{"formula": "triclinic AgFeO4", "sg": "P-1, no. 2", "case": "at 300 kelvin", "xc": "r²SCAN+U", "median vg (heat carriers, highest-κ direction) [km s⁻¹]": 2.5, "median heat-carrier lifetime in the most thermally conductive direction [ps]": 10}
{"formula": "triclinic CsFePO4·6H2O", "sg": "P1, no. 1", "xc": "HSE06", "largest absolute integrated magnetization in any Fe atomic sphere [μ_B]": 3.52}
{"formula": "Ba2La2NiTe2O12", "sg": "R-3", "case": "at 600 K", "xc": "r²SCAN+U", "κph ∥ a [W/m·K]": 1.7, "κL,b [W/m·K]": 1.7, "lattice thermal conductivity along the c axis [W/m·K]": 1.4}
{"formula": "tetragonal Sm2O2Te", "sg": "I4/mmm, no. 139", "xc": "r²SCAN", "average on-site IFC (Sm) [N/m]": 201, "average on-site IFC (O) [N/m]": 175, "average on-site IFC (Te) [N/m]": 58}
{"formula": "trigonal Rb2EuF6", "sg": "P-3m1, no. 164", "xc": "r²SCAN", "volume [Å³/atom]": 17.9}
{"formula": "orthorhombic La2ZrS5", "sg": "Pnma, no. 62", "xc": "r²SCAN", "low-frequency dielectric constant": 21.1}
{"formula": "monoclinic BaAcAlTe4", "sg": "P21/m, no. 11", "xc": "r²SCAN+rVV10", "Al NQCC (absolute value) [MHz]": 1.22, "Al NQR frequency ν_NQR (highest line) [MHz]": 0.365, "principal EFG component Vzz at the Ac site [×10²¹ V/m²]": 16.8, "Ac-site field-gradient asymmetry parameter": 0.96}
{"formula": "Ba2GdCl7", "sg": "P21/c", "xc": "r²SCAN+rVV10", "spin splitting between the valence band edges [eV]": 0.03, "opposite-spin conduction band edge above the CBM [eV]": 1.16}
{"formula": "Np(BH4)3", "sg": "Fm-3c", "xc": "r²SCAN", "magnitude of the spin contribution to the neptunium magnetic moment in the presence of SOC [μ_B]": 3.29, "total spin magnetic moment with spin-orbit coupling [μB per formula unit]": 3.89}
{"formula": "MgCoAs2O7", "sg": "P21/c", "xc": "r²SCAN+U", "ΔE to next VB (same spin) [eV]": 0.00}
{"formula": "hexagonal Sm3WO6Cl3", "sg": "P63/m, no. 176", "xc": "r²SCAN+rVV10", "remark": "4f moments left out", "total magnetic moment per atom [μB per atom]": 0.00}
{"formula": "wurtzstannite Cu2HgGeS4", "case": "Cr on the Cu site (CrCu)", "xc": "r²SCAN with HSE06 band edges", "zero-phonon line for hole capture in charge state 0 [eV]": 0.94, "Franck–Condon shift for hole capture at charge 0 [eV]": 0.14, "vertical emission energy for radiative hole capture by the 0 state [eV]": 0.80, "photoluminescence linewidth at 300 K for recombination of a valence-band hole with the defect in charge state 0 [eV]": 0.20}
{"formula": "tetragonal Hf2ZrNi4Bi4", "sg": "I-42m, no. 121", "xc": "r²SCAN", "n(Hf 5d) per atom summed over filled states": 3.1, "Hf 5d-band center vs. VBM (occupied states) [eV]": -2.41, "n(Zr 4d) per atom summed over filled states": 3.1, "Zr 4d-band center vs. VBM (occupied states) [eV]": -2.09, "n(Ni 3d) per atom summed over filled states": 8.9, "Ni 3d-band center vs. VBM (occupied states) [eV]": -1.95}
{"formula": "V5Al8", "sg": "Cm", "xc": "r²SCAN", "average Bader volume per V atom [Å³]": 13.5, "average Bader volume per Al atom [Å³]": 15.8}
{"formula": "tetragonal Cr2B", "sg": "I4/mcm, no. 140", "xc": "r²SCAN", "stiffness matrix element C11 [GPa]": 560, "stiffness matrix element C12 [GPa]": 180, "stiffness matrix element C13 [GPa]": 204, "stiffness matrix element C33 [GPa]": 530, "stiffness matrix element C44 [GPa]": 224, "stiffness matrix element C66 [GPa]": 231}
{"formula": "C4H14Ga2N2Se5", "sg": "C2/c", "xc": "r²SCAN+rVV10", "principal EFG component Vzz at the N site [×10²¹ V/m²]": 1.74, "N-site field-gradient asymmetry parameter": 0.62, "N NQCC (absolute value) [MHz]": 0.862, "N NQR frequency ν_NQR (highest line) [MHz]": 0.780, "principal EFG component Vzz at the Ga site [×10²¹ V/m²]": -1.30, "Ga-site field-gradient asymmetry parameter": 0.81}
{"formula": "MnUO4", "sg": "Imma", "xc": "r²SCAN+U", "vibrational Helmholtz free energy at 50 K [meV/atom]": 57, "vibrational Helmholtz free energy at 100 K [meV/atom]": 55, "vibrational Helmholtz free energy at 200 K [meV/atom]": 44, "vibrational Helmholtz free energy at 298 K [meV/atom]": 25, "vibrational Helmholtz free energy at 600 K [meV/atom]": -73, "vibrational Helmholtz free energy at 1000 K [meV/atom]": -258}
{"formula": "rhombohedral LiAg2BiCl6", "sg": "R3, no. 146", "xc": "HLE16", "remark": "doubtful", "hole effective mass (harmonic mean over directions) [mₑ]": 2.461}
{"formula": "sodalite-type Na4Ga3Ge3O12(BH4)", "xc": "r²SCAN", "B/G ratio": 2.52, "P-wave velocity VP [km s⁻¹]": 5.05, "vt [km s⁻¹]": 2.57, "vm [km s⁻¹]": 2.88, "characteristic Debye temperature Θ [K]": 357, "minimum lattice thermal conductivity κ_min [W/m·K]": 0.98}
{"formula": "monoclinic Ag3BiSe4", "sg": "C2/m, no. 12", "xc": "OFR2", "ΔHf [eV atom⁻¹]": -0.18}
{"formula": "tetragonal LaPO4", "sg": "I41/a, no. 88", "xc": "GGA-PBEsol", "lowest optical-branch frequency at the BZ center (negative for an imaginary mode) [cm⁻¹]": 98.22, "orientationally averaged electronic relative permittivity εr,∞": 3.814, "long-wavelength refractive index n∞ averaged over polarisation directions": 1.953, "signed birefringence (nε − nω)": -0.001, "expt.": "LaPO4 (monazite, P21/c): refractive index 1.84 (at 589 nm, greatest principal value)"}
{"formula": "monoclinic NaNbS6", "sg": "Cc, no. 9", "case": "at 300 kelvin", "xc": "r²SCAN", "median vg (heat carriers, highest-κ direction) [km s⁻¹]": 2.0, "median heat-carrier lifetime in the most thermally conductive direction [ps]": 3.6}
{"formula": "MgCd2O3", "sg": "Cmc21", "xc": "r²SCAN", "frequency of the most intense Raman mode [cm⁻¹]": 72, "percentage share of the strongest Raman line in the spectrum's area": 14, "scattering efficiency of the strongest Raman line [×10⁻⁹ per cm per sr]": 22, "spectrally integrated Raman efficiency (all bands) [×10⁻⁹ per cm per sr]": 160, "orientationally averaged clamped-ion permittivity": 4.28}
{"formula": "rhombohedral Cu3VTeS3", "sg": "R3m, no. 160", "xc": "r²SCAN", "vibrational Helmholtz free energy at 50 K [meV/atom]": 39, "vibrational Helmholtz free energy at 100 K [meV/atom]": 36, "vibrational Helmholtz free energy at 200 K [meV/atom]": 19, "vibrational Helmholtz free energy at 298 K [meV/atom]": -8, "vibrational Helmholtz free energy at 600 K [meV/atom]": -130, "vibrational Helmholtz free energy at 1000 K [meV/atom]": -352}
{"formula": "orthorhombic ScHf2Ni4Ge2Si2", "sg": "Immm, no. 71", "xc": "r²SCAN", "average Bader charge of Sc [e]": 1.52, "average Bader charge of Hf [e]": 1.68, "average Bader charge of Ni [e]": -0.57, "average Bader charge of Ge [e]": -1.11, "average Bader charge of Si [e]": -0.20}
{"formula": "tetragonal MgMnCu2N", "sg": "P4/mmm, no. 123", "xc": "HSE06", "remark": "not the ground state", "calculated energy band gap [eV]": 0.00}
{"formula": "orthorhombic Bi2O2(SeO4)", "sg": "Ccce, no. 68", "case": "electron carriers", "xc": "HSE06 + spin-orbit coupling", "largest ratio of power factor to scattering time at 300 K [×10¹⁰ W/(m K² s)]": 3.4, "largest ratio of power factor to scattering time at 600 K [×10¹⁰ W/(m K² s)]": 9.4, "largest ratio of power factor to scattering time at 900 K [×10¹⁰ W/(m K² s)]": 16}
{"formula": "orthorhombic Zr4GaC2", "sg": "Cmcm, no. 63", "xc": "r²SCAN", "ρ × λ (worst axis) [×10⁻¹⁶ Ω m²]": 29.9}
{"formula": "orthorhombic In4AlP4Sb", "sg": "Imm2, no. 44", "case": "ε_[010] = -0.75%, uniaxial", "xc": "PET-OMAD-S (machine-learned potential)", "lowest optical-branch frequency at the BZ center (negative for an imaginary mode) [cm⁻¹]": 38.95}
{"formula": "Ag2CdSnS4", "sg": "I-42m", "case": "electrons", "xc": "r²SCAN + spin-orbit coupling", "remark": "The undoped crystal's own electrons and holes change the coefficient by 10 μV/K or more up to 10¹⁸ per cm³ at 900 K, and the second set's often at heavier doping and lower temperature too. Those values hang on the gap, and on giving electrons and holes the same relaxation time. r2SCAN usually makes a gap too narrow. HSE06 gives these bands a gap of 1.31 eV", "absolute Seebeck coefficient S(T = 900 K) at doping level N = 1e+18 cm⁻³ [uV/K]": -303, "absolute Seebeck coefficient S(T = 900 K) at doping level N = 1e+19 cm⁻³ [uV/K]": -210, "absolute Seebeck coefficient S(T = 900 K) at doping level N = 1e+20 cm⁻³ [uV/K]": -82}
{"formula": "Ti6SeO5", "sg": "P-62m", "xc": "r²SCAN+rVV10", "calculated energy band gap [eV]": 0.00}
{"formula": "orthorhombic Pt12InSb3", "sg": "Fmm2, no. 42", "xc": "r²SCAN", "average Bader charge of Pt [e]": -0.36, "average Bader charge of In [e]": 1.14, "average Bader charge of Sb [e]": 1.04}